Simulation summary

compound & symmetry & case & functional & calculated surface bandgap E$_{g}$ [eV] \\
\hline
Na2Ni(SeO4)2·2H2O & P-1 & (01-1) surface, ending in Na over H & r2SCAN+U & 4.10 \\